Calculated properties

r2SCAN+U gives WBO<sub>4</sub> (space group I4<sub>1</sub>/a) a unit cell volume of 190.6 Å³, a number of atoms in the cell of 24 and a volume per atom of 7.940 Å³.

TM gives Au<sub>8</sub>WNb (space group P4/m) a unit-cell volume (Z = 1) of 168.7 Å³ and a volume per atom of 16.87 Å³.

r2SCAN predicts that BiTe (bismuth monotelluride) (space group Fm-3m) has a volume of the conventional unit cell of 270.6 Å³ and a number of atoms in the cell of 8.

PET-MAD-S 1.6 (machine-learned potential) gives MoZrHfN<sub>3</sub> (space group P-6m2) a unit cell volume (Z = 2) of 132.8 Å³ and a volume per atom of 11.07 Å³.

r2SCAN predicts that Co<sub>3</sub>HfSc<sub>2</sub> (space group P-3m1) has a cell volume (Z = 2) of 186.6 Å³.

LDA predicts that KNO3 (space group R32) has a volume of the conventional unit cell (hexagonal axes) of 233.7 Å³ and a number of formula units Z of 3.

MACE-MPA-0 (machine-learned potential) predicts that GaIn<sub>4</sub>Sb<sub>4</sub>As (space group I-4m2) has a conventional cell volume (20 atoms) of 669.8 Å³ and a volume per atom of 33.49 Å³.

r2SCAN+rVV10 predicts that KI<sub>2</sub>Br<sub>6</sub> (space group C2/c) has a unit cell volume of 1323 Å³ and a number of formula units Z of 4.

r2SCAN gives ZnIn2GeO6 (space group R3) a unit-cell volume (hexagonal axes) of 337.1 Å³ and a number of formula units Z of 3.

PBEsol gives Si<sub>3</sub>C<sub>2</sub>Ge (space group I-4m2) a volume of the unit cell of 157.4 Å³ and a number of formula units Z of 2.

PBEsol gives TiZrGe<sub>2</sub>Si<sub>2</sub> (space group F222) a cell volume of 380.1 Å³ and a number of formula units Z of 4.

PBEsol gives Hg<sub>3</sub>SnS<sub>4</sub> (space group P-43m) a cell volume V of 216.5 Å³, a number of formula units Z of 1 and a volume per atom of 27.06 Å³.